Computed values

formula & space group & case & functional & remark & result \\
\hline
rhombohedral CsMgH$_3$ & R-3m, rhombohedral & aluminum at the magnesium position (Al$_{\mathrm{Mg}}$), 3b site (0, 0, 0.5), in equilibrium with the compound's decomposition products & r²SCAN with HSE06 band edges & further charges may be stable & ΔH$_f$ (E$_F$ = E$_{VBM}$ + E$_g$/2) -0.47 eV \\
tetragonal LuTiSi & P4/nmm, tetragonal & (101) slab, Ti-terminated, with 2 Si beneath & r²SCAN & - & vacuum work function 3.60 eV \\
hexagonal Ti$_2$Nb$_7$WTe$_4$Se$_{12}$ & P-6m2, hexagonal & - & r²SCAN & - & ΔH$_f$ -0.94 eV/atom \\
monoclinic CsAuI$_2$Cl$_2$ & P2$_1$/c, monoclinic & - & r²SCAN+rVV10 & - & ΔH$_f$ -0.88 eV/atom \\
monoclinic La$_6$AsTe$_5$ & C2/m, monoclinic & - & r²SCAN+rVV10 & - & barycentre of the filled part of the As 4p band referenced to the Fermi energy -2.83 eV; tellurium 5s occupation number per atom 1.6; barycentre of the filled part of the Te 5s band referenced to the Fermi energy -12.17 eV; tellurium 5p occupation number per atom 4.4; barycentre of the filled part of the Te 5p band referenced to the Fermi energy -3.92 eV \\
orthorhombic NbW$_3$Mo$_8$ & Cmmm, orthorhombic & - & r²SCAN & - & maximum ρλ over the transport axes 8.48 ×10⁻¹⁶ Ω m² \\
amorphous Fe$_{69}$Hf$_{17}$B$_{14}$ & - & - & r²SCAN & a learned potential made the glass; this method failed its lab check & κ$_{lat}$ at T = 300 K 0.60 W/mK \\
tetragonal NiAl$_7$ & I4/mmm, tetragonal & - & PBEsol & - & elastic modulus C$_{44}$ 64.40 GPa; Poisson's ratio (Voigt–Reuss–Hill average) 0.269; speed of sound (longitudinal, polycrystalline) 7.103 km/s; v$_t$ (polycrystal) 3.992 km/s; Debye temperature (elastic) 536.8 K \\
orthorhombic Sr$_3$Pd$_2$In$_9$ & Immm, orthorhombic & - & r²SCAN & - & theoretical E$_g$ 0.00 eV \\
alpha-Ag$_3$VO$_4$ & - & - & r²SCAN+rVV10 & - & largest longitudinal-mode acousto-optic figure of merit 52.09 10⁻¹⁵ s³/kg; maximum Brillouin figure of merit n⁷p²/(ρv) 1489.7 10⁻⁹ m² s/kg; orientation-averaged dn/dp 22.31 10⁻³ per GPa; highest photoelastic stress coefficient 29.6 per TPa \\
CaHgCl2 & R-3m & - & r²SCANh & - & theoretical E$_g$ 3.92 eV \\
trigonal Mn$_2$Ni$_3$Ga & P-3m1, trigonal & double counting: fixed, bands: r2scan, kelvin: 600 & r²SCAN+DMFT at 600 K with a fixed double counting & - & magnetic-ion contribution to the states at the poorer edge of the DMFT gap (0 if there is no gap or a wide band sets it) 0.00 %; site-averaged persistent magnetic moment μ_Mn in DMFT 3.52 μB \\
amorphous (SnO$_2$)$_{0.834}$(Ga$_2$O$_3$)$_{0.07}$(ZnO)$_{0.096}$ & - & - & r²SCAN+rVV10 & a learned potential made the glass & material density 6.40 g/cc \\
orthorhombic AsPO$_4$ & Pnma, orthorhombic & - & G0W0 from r²SCAN (with r²SCAN's spin-orbit coupling added) & - & theoretical spin-orbit-corrected G0W0 minimum direct gap 8.00 eV; theoretical energy of the minimum direct gap above E$_g$ in G₀W₀ with SO coupling 0.02 eV \\
Na2PdH4 & P4/mmm & - & r²SCAN & - & D$_{calc}$ 2.93 g/cc; atomisation energy per atom 2.55 eV/atom \\
orthorhombic P$_4$Se$_3$ & Pnma, orthorhombic & - & r²SCAN+rVV10 & - & D$_{calc}$ 3.04 g/cc; ΔE vs. competing phases 41 meV atom⁻¹; atomisation energy per atom 3.21 eV/atom \\
tetragonal Fr$_2$SrV$_4$O$_{12}$ & P4/mmm, tetragonal & - & r²SCAN+U & - & frequency of the highest phonon mode 1031 cm-1; maximum ω$_{LO}$(Γ) 1020 cm-1; ⟨ω$_{ph}$⟩ 357 cm-1; Debye temperature from the first moment of the phonon density of states 686 K; widest phononic band gap 127 cm-1; energy of zero-point lattice vibrations 66.5 meV atom⁻¹ \\
trigonal Mn$_2$ScO$_6$ & P-31m, trigonal & - & r²SCAN+U & - & electronic density of states at the Fermi level N(E$_F$) 0.80 per eV per atom \\
trigonal BaAl$_2$H$_2$ & P-3m1, trigonal & keeping the BaGa$_2$H$_2$ lattice & r²SCAN & - & average DOS within approximately ±0.2 eV of the Fermi level 0.069 states/eV per atom; direction-averaged Drude plasma frequency 1.745 eV; intraband plasma energy for polarisation parallel to the basal plane 1.881 eV; ħω_p,c 1.435 eV; (ρλ)_avg over directions 94.64 10⁻¹⁶ Ω m²; ρλ perpendicular to the c-axis 83.17 10⁻¹⁶ Ω m² \\
hexagonal ordered V$_2$In$_{0.5}$Al$_{0.5}$C & P-6m2, hexagonal & - & MS2 & doubtful: it includes the strain energy of another functional's geometry & ΔH$_f$ -0.44 eV/atom \\
orthorhombic YZr$_2$Rh & Immm, orthorhombic & - & r²SCAN & - & real relative permittivity (n² − k²) at 633 nm -3.9; ε″(633 nm) 21 \\
rhombohedral Rb$_8$AuIn$_{11}$ & R-3c, rhombohedral & - & r²SCANh & - & theoretical E$_g$ 1.11 eV \\
monoclinic ZrO2 & P21/c & Ca on Zr's site next to Sr on Zr's site & HSE06 & the host may rearrange around Ca_Zr–Sr_Zr(+1); a lower state of Ca_Zr–Sr_Zr(+1) may be missing; the host may rearrange around Ca_Zr–Sr_Zr(0) & (+/0) defect level above the top of the valence band 0.85 eV; (+/0) defect level below the bottom of the conduction band 4.36 eV \\
monoclinic Ag$_2$SnTe$_2$S & Cc, monoclinic & - & HSE06 & - & theoretical E$_g$ 0.59 eV \\
La4PTeS2 & P2/m & - & r²SCAN+rVV10 & - & La 5d PDOS at E$_F$ (states/eV/La atom) 0.64; La 4f PDOS at E$_F$ (states/eV/La atom) 0.13; P 3p PDOS at E$_F$ (states/eV/P atom) 0.070; Te 5s PDOS at E$_F$ (states/eV/Te atom) 0.001; Te 5p PDOS at E$_F$ (states/eV/Te atom) 0.077; S 3p PDOS at E$_F$ (states/eV/S atom) 0.048 \\
cubic Fr$_2$LiMoF$_6$ & Fm-3m, cubic & - & HSE06 & - & theoretical E$_g$ 4.51 eV \\
orthorhombic RhAuZn$_6$ & Fmmm, orthorhombic & - & r²SCAN & - & R at λ = 450 nm 61 %; R at λ = 550 nm 65 %; R at λ = 633 nm 66 %; R at λ = 650 nm 67 % \\
monoclinic FeZr$_2$S$_4$ & Cm, monoclinic & T/K = 300 & r²SCAN & - & size of cubic forces relative to harmonic forces in per cent for classical thermal motion 18; percent of heat-carrying phonon scattering due to four-phonon processes 4; percentage of lattice thermal conductivity from wave-like tunnelling 1 \\
orthorhombic Ag$_2$SiSe$_3$ & Cmc2$_1$, orthorhombic & (100) slab, 6.0 Å slab & LDA & doubtful: it includes the strain energy of another functional's geometry & γ$_{surf}$ 0.25 J/m2 \\
orthorhombic Fe$_{13}$Si$_3$ & Amm2, orthorhombic & - & r²SCAN & - & volume 11.6 Å^3/atom \\
triclinic BiRuO$_5$ & P1, triclinic & - & HSE06 & - & theoretical E$_g$ 1.12 eV \\
monoclinic CaPu$_2$B$_{10}$O$_{19}$ & C2, monoclinic & - & r²SCAN+U & - & Pu spin moment magnitude (with SOC) 4.18 μB; net μ$_{spin}$ (SOC) 9.69 μB per formula unit \\